DFT results

TaWRh6 in P4/mmm was studied in PBEsol, where its cell volume (Z = 1) equals 112.6 Å³.

TaSiC2 in P3m1 was studied in PET-OMAD-S (machine-learned potential), where its volume of the conventional unit cell equals 48.88 Å³ and its number of formula units Z equals 1.

CuHg2GaTeS3 in P1 was studied in HSE06, where its unit-cell volume equals 193.8 Å³ and its number of atoms in the cell equals 8.

Within PET-OMat-S (machine-learned potential), ordered Ga0.5Al0.5N in P-6m2 is found to have a unit cell volume (4 atoms) of 42.98 Å³ and a volume per atom of 10.75 Å³.

Within BEEF-vdW, V6FeIr in Pm-3 is found to have a cell volume V (Z = 1) of 105.4 Å³ and a volume per atom of 13.18 Å³.

ordered In0.6Al0.4N in Imm2 was studied in r2SCAN, where its cell volume V equals 265.8 Å³ and its number of atoms in the cell equals 20.

Within SevenNet-0 (machine-learned potential), Na2ZnGeS3Te in Cm is found to have a volume of the unit cell (Z = 2) of 397.4 Å³.

Within SevenNet-0 (machine-learned potential), CaTiH5 in Imma (remark: doubtful: it relaxed to a cell whose proportions differ from the given one's by over 8%) is found to have a cell volume V of 304.6 Å³ and a number of formula units Z of 4.

phenacite-type germanium(IV) nitride was studied in r2SCAN, where its volume of the unit cell (14 atoms) equals 172.6 Å³.

Si2CSn in Fmm2 was studied in PBEsol, where its unit cell volume equals 296.3 Å³, its number of formula units Z equals 4 and its volume per atom equals 18.52 Å³.

Within r2SCAN, Ga7P2AsSb4 in R3m is found to have a unit cell volume (hexagonal axes, Z = 3) of 1069 Å³.

K2ZnSiTe4 in I-42m was studied in r2SCAN, where its unit cell volume (16 atoms) equals 514.9 Å³.

SnPb5S2Te4 in Cm was studied in PET-OMAD-S (machine-learned potential), where its conventional cell volume equals 731.1 Å³ and its number of atoms in the cell equals 24.

Within r2SCAN, LaIr3B2 in P6/mmm is found to have a unit-cell volume (Z = 1) of 83.31 Å³.

Within r²SCAN+rVV10, ordered GeBr1.5Cl0.5 in C2/m is found to have a cell volume V (24 atoms) of 706.6 Å³.

Ta4CrMn3 in P4/mmm was studied in r2SCAN, where its unit cell volume equals 114.3 Å³, its number of atoms in the cell equals 8 and its volume per atom equals 14.29 Å³.

Within PBEsol, AlTaNi2 in P4/mmm is found to have a conventional cell volume (Z = 1) of 50.95 Å³.

Within r2SCAN, Sc3AsTe2 in C2/c is found to have a cell volume (Z = 4) of 571.7 Å³.

K2GeBr6 in P21/c was studied in PBE, where its unit cell volume equals 604.0 Å³, its number of atoms in the cell equals 18 and its volume per atom equals 33.55 Å³.

Within r2SCAN, KNa2Sc2TiSe6 in P-3m1 is found to have a cell volume (Z = 1) of 280.8 Å³ and a volume per atom of 23.40 Å³.

BaScCo3 in P4/nmm was studied in r2SCAN, where its volume of the unit cell equals 236.1 Å³ and its number of atoms in the cell equals 10.

Cd4Sn3GeAs8 in C2 was studied in MS-PBEl, where its unit cell volume equals 897.4 Å³, its number of atoms in the cell equals 32 and its volume per atom equals 28.05 Å³.

Within r2SCAN, MgIr2Pt in Imm2 is found to have a conventional cell volume (Z = 2) of 117.6 Å³.

Within PBEsol, KMo3S3 in P63/m is found to have a volume of the unit cell of 289.7 Å³ and a number of atoms in the cell of 14.